Simulation summary

## ordered Ga0.125Al0.875N [Cm], point defect Ca_Ga
the study of a defect (r²SCAN, along one configuration coordinate) results
defect luminescence FWHM at 300 K: 0.57 eV
defect Huang-Rhys factor S: 9.5

## YAl7N8 [Cm], Fe on Al's site
the study of a defect (r²SCAN, along one configuration coordinate) results
defect luminescence FWHM at 300 K: 0.54 eV
defect Huang-Rhys factor S: 8.6

## TiPb3O5 [P21], point defect K_Pb
the study of a defect (r²SCAN, along one configuration coordinate) results
defect luminescence FWHM at 300 K: 0.56 eV
defect Huang-Rhys factor S: 13.8

## HgAg2SiTe2Se2 [C2], point defect Mn_Si
the study of a defect (r²SCAN+rVV10, along one configuration coordinate) results
defect luminescence FWHM at 300 K: 0.17 eV